First-principles data

B2 IrAl, spin-orbit: if heavy / derived from the Boltzmann equation for a metal (on r2SCAN's electron-phonon coupling, with PBEsol's spin-orbit correction) / thermal conductivity of the electrons at 300 K: 163 W/(m K)